Computed values

compound; space group; system; functional; mean outward relaxation of the nearest neighbours around the defect [angstrom]; maximum host-atom displacement [angstrom]
Sn3Pd4ScBa2; No. 115; neutral palladium-on-tin antisite (5-fold site), 30-atom supercell; DFT (r2SCAN); -0.087; 0.290